{"compound": "LiReO2F4(001) slab", "space_group": "#113", "method": "HSE06, with the vacuum from r2SCAN+rVV10", "surface ionisation energy by HSE06 [eV]": 10.27, "surface electron affinity by HSE06 at the most stable face [eV]": 5.09}
{"compound": "SnS containing 10^20 Na atoms/cm³, grown at 700 °C and anion richness 1 (0 = anion-poor, 1 = anion-rich)", "method": "HSE (33% exact exchange) defect energies in mass action", "remark": "in holes, at the solubility limit", "log10 of the doping limit per cm³": 20.23}